Simulation summary

non-crystalline O-Al (40 at.% Al, balance O), In replacing Al, ⟨…⟩ over sites / DFT-HSE06 (remark: this method failed its lab check; a learned potential made the glass) / transition level above valence band (0/-1): 5.19 eV / transition level below conduction band (0/-1): 0.27 eV / transition level above valence band (-1/-2): 4.02 eV / transition level below conduction band (-1/-2): 1.44 eV / transition level above valence band (0/-2): 4.61 eV / transition level below conduction band (0/-2): 0.86 eV
MoTeO₆ in #148, vacancy on the O sublattice / r2SCAN with HSE06 band edges (remark: further charges may be stable) / transition level above valence band (+2/0): 1.81 eV / transition level below conduction band (+2/0): 1.06 eV
Rb₂TbScTe₄ in #10, Zr replacing Sc / r2SCAN+rVV10 with HSE06 band edges (remark: 4f levels left out) / transition level above valence band (+1/0): 1.12 eV / transition level below conduction band (+1/0): 0.59 eV / transition level above valence band (0/-1): 1.64 eV / transition level below conduction band (0/-1): 0.07 eV
monoclinic ZrO₂ in #14, Zr interstitial / r2SCAN with HSE06 band edges (remark: further charges may be stable) / transition level above valence band (+1/0): 4.36 eV / transition level below conduction band (+1/0): 0.84 eV
SiSeS in #65, P replacing Si / DFT-HSE06 / transition level above valence band (+1/0): 1.71 eV / transition level below conduction band (+1/0): 1.33 eV / transition level above valence band (0/-1): 1.89 eV / transition level below conduction band (0/-1): 1.15 eV
ordered Mg₀.₅Zn₀.₅Te in #122, vacancy on the Mg sublattice / r2SCAN+rVV10 with HSE06 band edges (remark: further charges may be stable) / transition level above valence band (-1/-2): 1.13 eV / transition level below conduction band (-1/-2): 1.66 eV
AgCdInS₃ in #8, Cd-on-Ag antisite defect / DFT-HSE06 / transition level above valence band (+1/0): 1.23 eV / transition level below conduction band (+1/0): 0.02 eV
Al₇BN₈ in #8, Cr replacing Al, 4b position, fractional coordinates 0.34, 0.24, 0.17 / r2SCAN with HSE06 band edges / transition level above valence band (0/-1): 3.62 eV / transition level below conduction band (0/-1): 1.47 eV / transition level above valence band (-1/-2): 4.58 eV / transition level below conduction band (-1/-2): 0.50 eV